r²SCAN predicts that ZnPdSc (Cmcm, orthorhombic) has an interband ε2 (3 eV) of 9.5 and an interband ε2 (5 eV) of 9.5.
r²SCAN gives In2Rh2La (P4/nmm, tetragonal) an interband ε2 (3 eV) of 8.0 and an interband ε2 (5 eV) of 5.9.
r²SCAN+rVV10 gives Bi2Au2PdSb2 (C2/m, monoclinic) an interband ε2 (3 eV) of 13 and an interband ε2 (5 eV) of 5.6.
r²SCAN gives Sn3Pd2RhYLa2 (Amm2, orthorhombic) an interband ε2 (0.5 eV) of 20, an interband ε2 (0.75 eV) of 12, an interband ε2 (1 eV) of 19, an interband ε2 (1.25 eV) of 23, an interband ε2 (1.5 eV) of 26 and an interband ε2 (2 eV) of 19.
r²SCAN gives ScCu2Zn2 (P21/m) an interband ε2 (0.5 eV) of 63, an interband ε2 (0.75 eV) of 43, an interband ε2 (1 eV) of 30, an interband ε2 (1.25 eV) of 27, an interband ε2 (1.5 eV) of 25 and an interband ε2 (2 eV) of 20.
r²SCAN gives ordered Zr0.5Ti0.5N (I4_1/amd, tetragonal) an interband ε2 (0.5 eV) of 13, an interband ε2 (0.75 eV) of 3.9, an interband ε2 (1 eV) of 2.0, an interband ε2 (1.25 eV) of 1.7, an interband ε2 (1.5 eV) of 1.4 and an interband ε2 (2 eV) of 1.5.
r²SCAN gives Heusler InCu2Dy an interband ε2 (0.5 eV) of 16, an interband ε2 (0.75 eV) of 21, an interband ε2 (1 eV) of 27, an interband ε2 (1.25 eV) of 23, an interband ε2 (1.5 eV) of 19 and an interband ε2 (2 eV) of 16.
r²SCAN gives Sc2Eu2Ge2O (I4/mmm, tetragonal) an interband ε2 (3 eV) of 9.2 and an interband ε2 (5 eV) of 6.4.
r²SCAN gives PdRhMg3 (Cmcm, orthorhombic) an interband ε2 (3 eV) of 8.9 and an interband ε2 (5 eV) of 4.6.
r²SCAN gives Fe2CeGe2 (I4/mmm, tetragonal) an interband ε2 (3 eV) of 10 and an interband ε2 (5 eV) of 10.
r²SCAN predicts that SnGa2AuBa (I4mm, tetragonal) has an interband ε2 (3 eV) of 15 and an interband ε2 (5 eV) of 5.8.
r²SCAN predicts that ZnPt6Fe (P4/mmm, tetragonal) has an interband ε2 (3 eV) of 16 and an interband ε2 (5 eV) of 5.1.
r²SCAN gives Sn2PdRhSr (P4/nmm, tetragonal) an interband ε2 (3 eV) of 7.0 and an interband ε2 (5 eV) of 6.7.
r²SCAN gives PbLi3 (Fm-3m, cubic) an interband ε2 (0.5 eV) of 24, an interband ε2 (0.75 eV) of 15, an interband ε2 (1 eV) of 6.5, an interband ε2 (1.25 eV) of 2.7, an interband ε2 (1.5 eV) of 1.5 and an interband ε2 (2 eV) of 0.75.
r²SCAN gives SrMgAl (Pnma) an interband ε2 (3 eV) of 9.5 and an interband ε2 (5 eV) of 3.1.
r²SCAN gives In6MgLa5 (Immm, orthorhombic) an interband ε2 (3 eV) of 13 and an interband ε2 (5 eV) of 5.7.
r²SCAN predicts that RhGeSb (P2_1/c, monoclinic) has an interband ε2 (0.5 eV) of 75, an interband ε2 (0.75 eV) of 41, an interband ε2 (1 eV) of 31, an interband ε2 (1.25 eV) of 20, an interband ε2 (1.5 eV) of 13 and an interband ε2 (2 eV) of 14.
r²SCAN+rVV10 predicts that Y6BTe5 (C2/m) has an interband ε2 (3 eV) of 6.0 and an interband ε2 (5 eV) of 9.5.
r²SCAN gives Zr4Y3 (P6_3/m, hexagonal) an interband ε2 (3 eV) of 13 and an interband ε2 (5 eV) of 5.7.
r²SCAN predicts that Hf2Bi (C2/m) has an interband ε2 (3 eV) of 20 and an interband ε2 (5 eV) of 11.
r²SCAN predicts that Ni6Mg3Si5 (Pmmn, orthorhombic) has an interband ε2 (3 eV) of 12 and an interband ε2 (5 eV) of 7.5.
r²SCAN gives Al6Zn2Ag3 (R-3m, rhombohedral) an interband ε2 (3 eV) of 9.7 and an interband ε2 (5 eV) of 2.8.
r²SCAN predicts that TlAuNa4 (Fmmm, orthorhombic) has an interband ε2 (0.5 eV) of 34, an interband ε2 (0.75 eV) of 29, an interband ε2 (1 eV) of 43, an interband ε2 (1.25 eV) of 28, an interband ε2 (1.5 eV) of 18 and an interband ε2 (2 eV) of 14.
r²SCAN predicts that AlInPd2Ba (P4/nmm, tetragonal) has an interband ε2 (0.5 eV) of 74, an interband ε2 (0.75 eV) of 43, an interband ε2 (1 eV) of 34, an interband ε2 (1.25 eV) of 27, an interband ε2 (1.5 eV) of 24 and an interband ε2 (2 eV) of 11.
r²SCAN+rVV10 predicts that La4NSe2S (P2/m, monoclinic) has an interband ε2 (0.5 eV) of 39, an interband ε2 (0.75 eV) of 41, an interband ε2 (1 eV) of 22, an interband ε2 (1.25 eV) of 12, an interband ε2 (1.5 eV) of 6.0 and an interband ε2 (2 eV) of 2.0.
r²SCAN gives Rh2KP2 (I4/mmm, tetragonal) an interband ε2 (0.5 eV) of 5.6, an interband ε2 (0.75 eV) of 7.1, an interband ε2 (1 eV) of 8.8, an interband ε2 (1.25 eV) of 8.7, an interband ε2 (1.5 eV) of 7.2 and an interband ε2 (2 eV) of 7.6.
r²SCAN gives Cu3Ba2Si5 (Ibam, orthorhombic) an interband ε2 (0.5 eV) of 90, an interband ε2 (0.75 eV) of 51, an interband ε2 (1 eV) of 29, an interband ε2 (1.25 eV) of 19, an interband ε2 (1.5 eV) of 15 and an interband ε2 (2 eV) of 18.
r²SCAN predicts that AlCrGe (Fdd2, orthorhombic) has an interband ε2 (0.5 eV) of 39, an interband ε2 (0.75 eV) of 32, an interband ε2 (1 eV) of 19, an interband ε2 (1.25 eV) of 19, an interband ε2 (1.5 eV) of 24 and an interband ε2 (2 eV) of 17.
r²SCAN predicts that Pt3TiY2Si4 (P-4m2, tetragonal) has an interband ε2 (3 eV) of 11 and an interband ε2 (5 eV) of 8.6.
r²SCAN predicts that Zn5Ag5Sr2 (Pmmm, orthorhombic) has an interband ε2 (0.5 eV) of 71, an interband ε2 (0.75 eV) of 44, an interband ε2 (1 eV) of 27, an interband ε2 (1.25 eV) of 16, an interband ε2 (1.5 eV) of 12 and an interband ε2 (2 eV) of 8.7.
r²SCAN predicts that GaCu2Sr (Pmmn, orthorhombic) has an interband ε2 (0.5 eV) of 51, an interband ε2 (0.75 eV) of 42, an interband ε2 (1 eV) of 24, an interband ε2 (1.25 eV) of 15, an interband ε2 (1.5 eV) of 20 and an interband ε2 (2 eV) of 11.
r²SCAN gives Sn4AuCo2 (R-3m, rhombohedral) an interband ε2 (3 eV) of 19 and an interband ε2 (5 eV) of 8.6.